Simulation summary

Task: estimate the r2SCAN with HSE06 band edges result for a Ge antisite on the Sn site (Ge_{Sn}) in Cd2SnGeP4 (I-4) (in the growth that favours it most).
Answer: E_form at the VBM (q = +2) 0.86 eV, E_form at the VBM (q = 0) 0.06 eV and E_form at the VBM (q = -1) 2.25 eV

Q: What does r2SCAN give for CoNi4Ir (P-1)?
A: The absolute local spin moment on Co including SOC is 2.11 μB, the absolute local spin moment on Ni including SOC is 0.86 μB, the absolute local spin moment on Ir including SOC is 0.80 μB and the net spin magnetic moment including spin–orbit interaction is 5.98 μB per formula unit.

Q: What does r2SCAN+rVV10 give for BaHfSe2S (P4/mmm)?
A: The conduction-band density-of-states effective mass is 0.44 m0, the conduction-band effective DOS at room temperature is 7.3e+18 cm^-3, the energy difference between the first and second conduction bands is 0.02 eV, the m_h is 0.83 m0, the valence band DOS mass is 2.0 m0 and the 300 K effective density of valence-band states N_V is 6.9e+19 cm^-3.

Q: What does HSE06 with spin–orbit coupling give for KP (P2_12_12_1)?
A: The S (undoped, τ ∝ 1/DOS, 900 K) is -853 μV K⁻¹.

Q: What does r2SCAN+U give for K2ZnNiF6 (Fm-3m)?
A: The conduction-band density-of-states effective mass is 4.3 m0, the conduction-band effective DOS at room temperature is 2.3e+20 cm^-3, the energy separation to the next conduction band of the same spin is 0.22 eV, the m_h is 1.2 m0, the valence band DOS mass is 2.6 m0 and the 300 K effective density of valence-band states N_V is 1.1e+20 cm^-3.

Q: What does r2SCAN give for CrGe2 (I4/mcm)?
A: The ΔE_f is 0.11 eV atom⁻¹.

Q: What does r2SCAN give for HfOs4Pt (F-43m)?
A: The mean atomic volume is 16.0 Å³ per atom.

Q: What does r2SCAN+rVV10 give for BaScPt (P4/nmm)?
A: The principal EFG component V_zz at the Ba site is 2.25 ×10²¹ V/m², the asymmetry parameter of the electric field gradient at Ba is 0.00, the size of the Ba NMR quadrupolar coupling C_Q is 12.9 MHz, the frequency of the uppermost Ba NQR line is 6.43 MHz, the principal EFG component V_zz at the Sc site is 1.57 ×10²¹ V/m² and the asymmetry parameter of the electric field gradient at Sc is 0.00.

Q: What does PBEsol give for NaSnAs (R3m)?
A: The elastic modulus C13 is 14.33 GPa, the elastic modulus C33 is 42.75 GPa, the elastic modulus C44 is 10.78 GPa, the Poisson's ratio (Voigt–Reuss–Hill average) is 0.261, the longitudinal wave speed c_L in a polycrystal is 3.470 km s⁻¹ and the polycrystalline shear wave velocity is 1.974 km s⁻¹.

Task: estimate the r2SCAN result for Ag2Te (P2_12_12_1).
Answer: number of 4d electrons per silver atom in filled states 9.9, centre of gravity of the occupied Ag 4d states with respect to the Fermi energy -4.64 eV, number of 5s electrons per tellurium atom in filled states 1.9, centre of gravity of the occupied Te 5s states with respect to the Fermi energy -11.69 eV, number of 5p electrons per tellurium atom in filled states 4.7 and centre of gravity of the occupied Te 5p states with respect to the Fermi energy -3.13 eV

Task: estimate the r2SCAN+rVV10 result for AgAlCl5 (C2/c).
Answer: distance to the convex hull 32 meV per atom, cohesive energy 3.20 eV atom⁻¹ and theoretical density 2.79 g/cc

Q: What does r2SCAN give for a neutral N vacancy (V_{N}) in Hf26Nb2Mo4C19N13 (P4/mmm) (N-rich)?
A: The E_f is 3.87 eV.

Q: What does r2SCAN give for LaGaOSe2 (Aem2) (remark: without LO-TO splitting)?
A: The highest phonon wavenumber at q = 0 (without LO–TO splitting) is 460 cm⁻¹.

Task: estimate the r2SCAN result for TbCoGa (Pnma) (remark: metallic, and in good metals electrons carry most of the heat).
Answer: B/G 2.29, longitudinal wave velocity 3.79 km s⁻¹, S-wave velocity V_S 1.99 km s⁻¹, Debye sound velocity v_D 2.23 km s⁻¹, Debye temperature 255 K and lower limit of lattice thermal conductivity 0.64 W/mK

Task: estimate the r2SCAN+U result for Na3Cr3VO8 (C2).
Answer: conduction-band density-of-states effective mass 6.2 m0, conduction-band effective DOS at room temperature 3.9e+20 cm^-3, energy separation to the next conduction band of the same spin 0.02 eV, m_h 14 m0, valence band DOS mass 9.6 m0 and 300 K effective density of valence-band states N_V 7.5e+20 cm^-3

Q: What does r2SCAN give for Ho6Cu16Al7 (Fm-3m)?
A: The real part of the dielectric function at 633 nm is -8.9 and the imaginary part of the dielectric constant at a wavelength of 633 nm is 15.

Task: estimate the HSE06 result for the P–H complex (P_{Si}–H_{i}) in zinc-blende SiGe (F-43m) (an ordered alloy) (remark: P_Si–H_i(+2) can rearrange into a lower defect; shallow levels aren't counted).
Answer: highest stable q 2 e

Task: estimate the r2SCAN+rVV10 result for Sr2Ni2Cu (R-3m).
Answer: principal EFG component V_zz at the Sr site -3.69 ×10²¹ V/m², asymmetry parameter of the electric field gradient at Sr 0.00, size of the Sr NMR quadrupolar coupling C_Q 27.2 MHz, frequency of the uppermost Sr NQR line 4.54 MHz, principal EFG component V_zz at the Ni site 4.62 ×10²¹ V/m² and asymmetry parameter of the electric field gradient at Ni 0.00

Task: estimate the r2SCAN result for ScAlSi2 (I-4m2).
Answer: mean atoms-in-molecules (AIM) charge on Sc 1.36 e, mean atoms-in-molecules (AIM) charge on Al 1.22 e and mean atoms-in-molecules (AIM) charge on Si -1.29 e

Q: What does r2SCAN with HSE06 band edges give for a substitutional N impurity at the Se site (N_{Se}) in Cu2SiSeS2 (Imm2) (in the growth that favours it most)?
A: The E_form at the VBM (q = 0) is 2.69 eV and the E_form at the VBM (q = -1) is 2.74 eV.

Q: What does r2SCAN give for Sc3RhInGa2Ge2 (Amm2) (remark: metallic, and in good metals electrons carry most of the heat)?
A: The B/G is 1.61, the longitudinal wave velocity is 5.46 km s⁻¹, the S-wave velocity V_S is 3.18 km s⁻¹, the Debye sound velocity v_D is 3.53 km s⁻¹, the Debye temperature is 401 K and the lower limit of lattice thermal conductivity is 0.96 W/mK.

Q: What does r2SCAN give for IrMn (P4/mmm) (+1.5% biaxial strain in the (001) plane)?
A: The D(E) averaged from about 0.4 eV below to about 0.4 eV above E_F is 1.104 states/eV per atom, the largest single-site spin moment (m_max) is 3.533 μB, the local orbital moment on the most magnetic species is 0.074 μB, the E_strained − E_unstrained is 4.395 meV per atom and the average in-plane normal stress (+ tensile, − compressive) is 3.069 GPa.

Q: What does r2SCAN give for PuPd5Al2 (I4/mmm)?
A: The DOS at E_F is 0.27 per eV per atom.

Q: What does r2SCAN give for Sr2CaSn2 (P4/mbm)?
A: The logarithmic derivative of the magnetic moment with respect to volume is -0.17 and the bulk modulus (K) is 33.3 GPa.